Calculated properties

GFN1-xTB (tight binding) run on Co₃PdSi₄ in R3 finished: unit cell volume (hexagonal axes, 24 atoms) = 294.8 Å³
r²SCAN+rVV10 run on Ge₄S₃Se₃Te₂ in P3m1 finished: cell volume V = 275.5 Å³, number of atoms in the cell = 12